* Pd$_2$Cu$_{13}$ [No. 2], $\mathrm{V_{Cu}}$[0] center (site 2 of 7), periodic cell with 30 atoms: HSEsol density of electronic states g(E) within roughly 0.4 eV on either side of the Fermi level 0.233 states/eV per atom
* LaLi$_5$ [No. 216]: DFT (r2SCAN) E$_{form}$ 0.1 eV atom⁻¹
* MgIr$_4$ZnGa$_2$ [No. 123], (101) surface plane, terminated by half a plane of MgZn, with 2 Ir beneath: DFT (r2SCAN) work function φ 4.2 eV
* MgPtPdAu [No. 47], $\mathrm{Pb_{Mg}}$ center, substitution level 1/8: r²SCAN+rVV10 energy of substitution 1.2 eV
* NiPd$_4$ [No. 139]: DFT (r2SCAN) E$_{form}$ 0.0 eV atom⁻¹
* Ti$_2$V$_2$Ga [No. 12]: DFT (r2SCAN) magnetic moment per atom 0.0 μB/atom
* ZrW$_2$N$_4$ [No. 12]: r²SCAN+rVV10 magnetic moment per atom 0.0 μB/atom
* Sc$_4$TiNi$_5$ [No. 123]: DFT (r2SCAN) shear modulus G 47.4 GPa, elastic modulus (E) 126 GPa, Poisson coefficient 0.33, volumetric mass density 5.71 g/cc, modulus of hydrostatic compression 125 GPa, universal elastic anisotropy index 0.03